Computed values

When RhTe6Br3 (R-3c, rhombohedral) is calculated with r²SCAN+rVV10, the isochoric heat capacity (50 K) is 120 J/(mol K), the isochoric heat capacity (100 K) is 197 J/(mol K), the isochoric heat capacity (200 K) is 234 J/(mol K), the isochoric heat capacity (298 K) is 242 J/(mol K), the isochoric heat capacity (600 K) is 248 J/(mol K) and the isochoric heat capacity (1000 K) is 249 J/(mol K).

When TlCuZrTe2S (Cmcm, orthorhombic) is calculated with r²SCAN+rVV10, the energy above hull is 5 meV/atom, the cohesive energy is 4.27 eV/atom, the states at Fermi level is 0.015 per eV per atom, the unenhanced Sommerfeld coefficient is 0.24 mJ/(mol K²), the density is 7.12 g/cm³ and the formation energy with spin-orbit coupling is -0.814 eV/atom.